DFT results

Calculations on a Dy_Cd center in BeCdSi2P4 (I-4) (in the growth that favours it most) with r2SCAN with HSE06 band edges yield a formation energy with Fermi level in mid gap of 2.11 eV.

Calculations on a V_Se center in Ag3AuSeS (I213) (in the growth that favours it most) with r2SCAN with HSE06 band edges yield a formation energy with Fermi level in mid gap of 0.94 eV.

With r2SCAN+rVV10 with HSE06 band edges, we obtain for a V_O center in Li2HPO3·H2O (P21/c) (site 4e at 0.11 0.51 0.9, in equilibrium with the phases into which the crystal would decompose) (remark: further charges may be stable) a formation energy with Fermi level in mid gap of 2.02 eV.

Calculations on a H_i center in calcium titanate-type MgAl2O4 (in the growth that favours it most) with r2SCAN with HSE06 band edges (remark: further charges may be stable) yield a formation energy with Fermi level in mid gap of 1.87 eV.

With r2SCAN with HSE06 band edges, we obtain for a Ta_i center in BaTa2O6 (P-31m) (in the growth that favours it most) a formation energy with Fermi level in mid gap of -0.01 eV.

With r2SCAN+rVV10 with HSE06 band edges, we obtain for Sb on Te's site in pyrite-type MgTe2 (Pa-3) (in the growth that favours it most) (remark: further charges may be stable) a formation energy with Fermi level in mid gap of 1.24 eV.

Calculations on an O_Cl center in C21H14BrClN2 (P-1) (in equilibrium with the phases into which the crystal would decompose) with r2SCAN+rVV10 with HSE06 band edges yield a formation energy with Fermi level in mid gap of 0.58 eV.

Calculations on a Li_Hg center in wurtzite-stannite Cu2HgSiS4 (in the growth that favours it most) with r2SCAN with HSE06 band edges yield a formation energy with Fermi level in mid gap of 0.01 eV.

With r2SCAN+rVV10 with HSE06 band edges, we obtain for an Er_Cd center in stannite Ag2CdGeSe4 (in the growth that favours it most) a formation energy with Fermi level in mid gap of 1.05 eV.

With r2SCAN with HSE06 band edges, we obtain for C on O's site in Hg2P2O7·2H2O (P-1) (site 2i at 0.16 0.76 0.02, in equilibrium with the phases into which the crystal would decompose) a formation energy with Fermi level in mid gap of 7.43 eV.

With r2SCAN with HSE06 band edges, we obtain for a V_P center in LaPS (Pnma) (in the growth that favours it most) (remark: further charges may be stable) a formation energy with Fermi level in mid gap of 1.23 eV.

With r2SCAN with HSE06 band edges, we obtain for Ho on Cu's site in CuAlTeS (Cc) (in the growth that favours it most) a formation energy with Fermi level in mid gap of 3.09 eV.